r²SCAN run on scandium platinum tin telluride Sc₂Pt₂SnTe (space group I4̄2d, No. 122) finished: volume = 21.6 Å³ per atom
r²SCAN run on titanium tungsten tantalum carbide Ti₂WTa₂C₅ (space group R3̄m, No. 166), neutral vacancy on the titanium sublattice (V_Ti), 40-site supercell finished: mean outward shift of the defect site's first shell of neighbours = 0.042 Å, largest shift of a host atom = 0.120 Å
r²SCAN run on RuCoCuAl intermetallic (space group P4mm, No. 99), applied [001]–[110] shear of +4.5% finished: magnetic moment = 0.55 μB per atom
r2SCAN+rVV10 run on C₁₀H₁₆ClN (space group P2₁, No. 4) finished: bulk modulus = 10 GPa
r2SCAN+rVV10 run on Ag(NO3)2 (space group C2/c) finished: energy above hull = 52 meV/atom, cohesive energy = 3.56 eV/atom, density = 3.16 g/cm³
r²SCAN run on La3Zn2In3 (space group Immm) finished: electrons per atom (filled shells, In 5s) = 1.2, band centre from the Fermi level (filled shells, In 5s) = -5.37 eV, electrons per atom (filled shells, In 5p) = 2.2, band centre from the Fermi level (filled shells, In 5p) = -1.84 eV
r2SCAN with HSE06 band edges run on defect spinel Zn₂Ti₃O₈, interstitial titanium (Tiᵢ), at the chemical potential limit most favorable to the defect (remark: further charges may be stable) finished: formation energy with Fermi level at valence band top (charge +4) = -12.49 eV, formation energy with Fermi level at valence band top (charge +3) = -9.45 eV, formation energy with Fermi level at valence band top (charge +2) = -6.11 eV, formation energy with Fermi level at valence band top (charge +1) = -1.91 eV
r²SCAN run on cerium titanium nitride CeTi₄N₆ (space group Cmcm, No. 63) finished: volume = 10.6 Å³ per atom